Simulation summary

| crystal | symmetry | functional | remark | result |
|---|---|---|---|---|
| rhombohedral Pb5MgSe6 | R32, no. 155 | DFT (LDA) | - | conventional cell volume (hexagonal axes, Z = 3) 1153 Å³ |
| PtHfIrO6 | Pmn21 | DFT (r2SCAN) | - | unit cell volume (72 atoms) 812.2 Å³ |
| triclinic Hf7CeO16 | P1, no. 1 | DFT (r2SCAN) | - | unit-cell volume (Z = 1) 275.3 Å³; volume per atom 11.47 Å³ |
| hexagonal HgKSb | P63/mmc, no. 194 | r²SCAN+rVV10 | - | unit cell volume (6 atoms) 200.3 Å³ |
| rhombohedral Ga7As6Sb | R3m, no. 160 | GFN1-xTB (tight binding) | - | volume of the unit cell (hexagonal axes, 42 atoms) 1041 Å³ |
| orthorhombic GaAl3Sr | Cmme, no. 67 | PBE+D3 | - | cell volume 439.6 Å³; number of atoms in the cell 20 |
| rhombohedral SnPd12Cu3S7 | R3m, no. 160 | r²SCANh | - | volume of the conventional unit cell (hexagonal axes, Z = 3) 1081 Å³ |
| Sc8Sn2Se3S3 | C2/m | DFT (r2SCAN) | - | conventional cell volume (32 atoms) 661.2 Å³; volume per atom 20.66 Å³ |
| K3GeBS5 | P-1 | DFT (r2SCAN) | - | volume of the conventional unit cell (Z = 2) 605.0 Å³ |
| monoclinic Al8Sb3P5 | C2, no. 5 | DFT (PBEsol) | - | unit cell volume 787.2 Å³; number of atoms in the cell 32 |
| Bi2HfO4Se | P4/mmm | vdW-DF-cx | - | cell volume V (Z = 1) 121.8 Å³ |
| FeIrNi | Imm2 | MACE-MPA-0 (machine-learned potential) | not the ground state | unit cell volume 75.15 Å³; number of formula units Z 2 |
| monoclinic SnCaBr4 | C2/m, no. 12 | r²SCAN+rVV10 | - | cell volume V (Z = 2) 396.2 Å³; volume per atom 33.02 Å³ |
| tetragonal Ga2Y3Mg | P4/mmm, no. 123 | DFT (PBEsol) | - | unit cell volume 140.0 Å³; number of atoms in the cell 6 |
| cubic In3Lu | Pm-3m, no. 221 | vdW-DF-cx | - | cell volume 94.03 Å³; number of formula units Z 1 |
| BeB3 | Ima2 | DFT (r2SCAN) | - | volume of the conventional unit cell 534.4 Å³; number of formula units Z 16 |